Simulation summary

DFT-r2SCAN run on Y2Cr2C3 (space group #12) finished: cell volume V = 187.3 Å³, number of atoms in the cell = 14
WC run on PtPbH6 (space group #166) finished: unit cell volume (hexagonal axes, Z = 3) = 234.1 Å³
r²SCAN+U+rVV10 run on CrO(OH) (chromium oxyhydroxide) (space group #19) finished: cell volume (Z = 4) = 123.2 Å³
MS1 run on Ruddlesden-Popper Ba2ZrO4 finished: volume of the unit cell = 238.7 Å³, number of formula units Z = 2, volume per atom = 17.05 Å³
DFT-r2SCAN run on C3GeSi10 (space group #160) finished: volume of the conventional unit cell (hexagonal axes) = 672.0 Å³, number of formula units Z = 3, volume per atom = 16.00 Å³
RPBE run on B2 AlCo (space group Pm-3m) finished: unit cell volume = 23.85 Å³, number of formula units Z = 1, volume per atom = 11.93 Å³
DFT-r2SCAN run on CsK2ScV2O8 (space group #164) finished: cell volume = 224.8 Å³, number of atoms in the cell = 14, volume per atom = 16.06 Å³
DFT-PBE run on B20 cobalt monosilicide finished: cell volume V = 87.29 Å³, number of formula units Z = 4
PET-OMAD-S (machine-learned potential) run on silicon-II finished: volume of the unit cell = 60.18 Å³, number of atoms in the cell = 4
SevenNet-l3i5 (machine-learned potential) run on LiNbO2S (space group #9) finished: volume of the conventional unit cell = 277.6 Å³, number of formula units Z = 4, volume per atom = 13.88 Å³
DFT-PBE run on ordered Ge0.875Sn0.125 (space group #156) finished: unit cell volume (8 atoms) = 203.2 Å³
OFR2 run on pyrite-type manganese ditelluride finished: unit cell volume (Z = 4) = 290.9 Å³
r²SCAN+rVV10 run on K2VF7 (space group Imm2) finished: cell volume (20 atoms) = 336.0 Å³
DFT-r2SCAN run on SrGa2Sn3 (space group P42/mmc) finished: cell volume V = 351.4 Å³, number of atoms in the cell = 12
DFT-r2SCAN run on Ba2NF (space group #166) finished: unit cell volume (hexagonal axes, Z = 3) = 274.6 Å³, volume per atom = 22.88 Å³
PBE+U run on CsVRe2O8 (space group #164) finished: conventional cell volume (12 atoms) = 247.2 Å³